According to r²SCAN, Ca2AlSi2 in P4/mbm has a stiffness coefficient c11 of 110 GPa, a stiffness coefficient c12 of 43.5 GPa, a stiffness coefficient c13 of 30.3 GPa, a stiffness coefficient c33 of 141 GPa, a stiffness coefficient c44 of 59.7 GPa and a stiffness coefficient c66 of 67.6 GPa.